First-principles data

When AuInGa2 (space group P21/m, monoclinic) is calculated with r2SCAN, the average Au Bader charge is -1.02 e, the average In Bader charge is 0.53 e and the average Ga Bader charge is 0.24 e.
We ran r2SCAN, for the best-conducting or the mean polarisation on Ti3Ta2N4 (space group P-3m1, trigonal) (remark: above a zero of ε1 at 2.97 eV that is too damped to count) and found that its lowest plasmon energy (best-conducting or mean polarization) is 16.60 eV.
When α-tantalum hemicarbide ((11-20) biaxial strain, ε = +0.8%) is calculated with MACE-MPA-0 (machine-learned potential), the lowest zone-center optical phonon frequency (negative if imaginary) is 108.1 cm⁻¹.
When CuAl6 (space group I4/mmm) (-2.25% biaxial strain in the (001) plane) is calculated with r2SCAN, the perpendicular strain ε⊥ along the (001) normal is 2.431 %.